- Cd3GaIn2P3Se3 [Cm]: PET-OMAD-S (machine-learned potential) transverse speed of sound in a polycrystal 2.176 km/s, elastic Debye temperature 246.0 K
- Al5CuLaPd [Imm2]: r²SCAN nearest neighbours (Cu–Al) 2.36 Å, nearest neighbours (Pd–Al) 2.40 Å, nearest neighbours (La–Cu) 3.18 Å
- BaN8OSi6 [Imm2], antisite N on the O sublattice (N_O): r2SCAN with HSE06 band edges emission width at 300 K (electron capture at charge 0) 0.73 eV
- AlAs6Ga2In3 [Pmm2], Zn-on-Ga substitution (Zn_Ga), 1 out of 4: PET-OMAD-S (machine-learned potential) substitution energy 0.51 eV
- InSe [C2/m], at 300 K: r2SCAN+rVV10 median speed (heat carriers along the worst direction) 0.88 km/s, median lifetime (heat carriers along the worst direction) 19 ps
- Cd5OSe4 [I-4m2]: r2SCAN+D3(BJ) volume 25.2 Å³/atom
- Sc4Zn [I4/mmm]: r²SCAN magnetisation 0.28 T, spin polarisation at Fermi level 13 %
- BaBi5 [Immm], (100)-oriented surface, film 7.6 angstroms in thickness: WC (remark: doubtful: the cell's symmetry or starting geometry may have kept it from a lower structure) work function 3.80 eV
- B6O12W [R-3], (11-20)-oriented surface: r²SCAN surface energy 0.24 J/m2
- SiS2 [Pna21]: r²SCAN highest phonon frequency 595 cm-1, highest longitudinal phonon frequency at gamma 595 cm-1, mean phonon frequency 302 cm-1, Debye temperature of the mean phonon frequency 580 K, widest phonon gap 45 cm-1, zero point energy 56.2 meV/atom
- Al5CuHf [P4/mmm], neutral antisite Cu on the Hf sublattice (Cu_Hf), 28-atom simulation cell: r²SCAN density of states within about 0.4 eV of the Fermi level 0.351 states/eV per atom
- Cs2O4SrTh [P2/m]: r²SCAN energy above hull 0.0 meV/atom, cohesive energy 5.33 eV/atom, density 6.42 g/cm³, formation energy with spin-orbit coupling -2.775 eV/atom